Hf-Cu-Zn compound HfCuZn [Immm, orthorhombic]; PET-OMAD-S (machine-learned potential); volume of the conventional unit cell (Z = 4): 182.8 Å³; volume per atom: 15.23 Å³
Li-Mg-Ga compound Li$_3$MgGa$_2$ [P6$_3$/mmc, hexagonal]; r2SCAN meta-GGA; cell volume V (12 atoms): 206.9 Å³
Ba4LaBi3O12 [Im-3m]; r2SCAN meta-GGA; unit cell volume: 682.4 Å³; number of atoms in the cell: 40; volume per atom: 17.06 Å³
SrEuMg$_4$Sb$_4$ (strontium europium magnesium antimonide) [P2/m, monoclinic]; DFT (PBEsol); unit-cell volume (Z = 1): 290.1 Å³
FePtNi2Si5 [Imm2]; r2SCAN meta-GGA (remark: doubtful); unit cell volume: 243.1 Å³; number of formula units Z: 2
Cd2 S1 Se1 [P3m1, trigonal]; PET-MAD-S 1.6 (machine-learned potential); conventional cell volume: 108.1 Å³; number of formula units Z: 1; volume per atom: 27.02 Å³
ZnHgS$_2$ (zinc mercury sulfide) [P3m1, trigonal]; SevenNet-l3i5+D3(BJ) (machine-learned potential); unit cell volume: 181.2 Å³; number of formula units Z: 2
Co-Ru-Ag-Cu compound Co$_3$RuAg$_6$Cu$_6$ [Pm, monoclinic]; r2SCAN meta-GGA (remark: doubtful); conventional cell volume (Z = 1): 221.8 Å³
Cd1 Ga1 Sb1 Se1 [R3m, rhombohedral]; HSE06 hybrid DFT; cell volume (hexagonal axes): 347.4 Å³; number of formula units Z: 3
Sn4GeTe5 [R-3m]; optB88-vdW; cell volume (hexagonal axes, 30 atoms): 988.5 Å³
LiAl(PO4)(OH) [P-1]; DFT (PBEsol); unit cell volume: 161.3 Å³; number of formula units Z: 2
Pt$_2$Si (diplatinum silicide) [P6$_3$/mmc, hexagonal]; PET-OMat-S (machine-learned potential); unit cell volume: 91.00 Å³; number of formula units Z: 2
NbRuAu [Cmcm]; DFT (PBEsol); unit-cell volume (Z = 4): 191.5 Å³
LaPdP [P63/mmc]; HSE06 hybrid DFT; cell volume V (Z = 2): 125.6 Å³; volume per atom: 20.94 Å³
Au-Li-Ag compound Au$_6$LiAg [Cmmm, orthorhombic]; r2SCAN meta-GGA; unit cell volume: 271.9 Å³; number of formula units Z: 2
enargite Cu$_3$AsS$_4$; HSE12s; unit cell volume (16 atoms): 297.9 Å³